Nd<sub>4</sub>GeSe<sub>3</sub> (#139)
functional: r2SCAN+rVV10
unit cell volume (16 atoms): 428.3 Å³

Ag<sub>5</sub>Pt<sub>3</sub> (#123)
functional: PBEsol
conventional cell volume (8 atoms): 127.6 Å³

GaCdLiF<sub>6</sub> (#163)
functional: PBE
unit cell volume (18 atoms): 224.1 Å³

SnCu<sub>2</sub>Br<sub>2</sub>F<sub>4</sub> (#139)
functional: r2SCAN+rVV10
cell volume V: 314.8 Å³
number of formula units Z: 2
volume per atom: 17.49 Å³

CsRbHOCl (P1)
functional: PBEsol
unit cell volume: 131.5 Å³
number of atoms in the cell: 5

MoVS2Se2 (P-6m2)
functional: HSE06+D3(BJ)
unit cell volume: 105.4 Å³
number of formula units Z: 1

InHg<sub>2</sub>AgS<sub>4</sub> (#8)
functional: r²SCAN
volume of the conventional unit cell (Z = 2): 406.3 Å³
volume per atom: 25.39 Å³

GaBi<sub>3</sub>Sb<sub>2</sub>O<sub>11</sub> (#7)
functional: r²SCAN
unit-cell volume (68 atoms): 863.6 Å³